| Formula | Space group | Functional | Remark | Total magnetic moment per formula unit [μB] |
|---|---|---|---|---|
| Ca2FeO3 | Immm | HSE06 | another spin order may be lower | 4.00 |
| Ag2SiP2 | I-42d | r2SCAN | - | 0.00 |
| In2SeS2 | R3m | r2SCAN | - | 0.00 |
| Cu5InTe4 | Pm | r2SCAN+rVV10 | - | 0.00 |
| Mn2ZnAs2 | P-3m1 | PBE0 | in its own antiferromagnetic order | 0.00 |
| Cs2Pt3In5 | R-3m | r2SCAN+rVV10 | - | 0.00 |
| Nd2BiO2 | I4/mmm | HSEsol | other calculations of this phase find no net moment | 6.23 |
| La4CuZn | P4/mmm | r2SCAN | - | 2.05 |